First-principles data

- monoclinic FeNbO4 [C2/m, monoclinic], neutral V_O, Wyckoff 4i, x = 0.26, y = 0, z = 0.65, oxygen-rich growth: r2SCAN+U total magnetic moment change ΔM 0.0 Bohr magnetons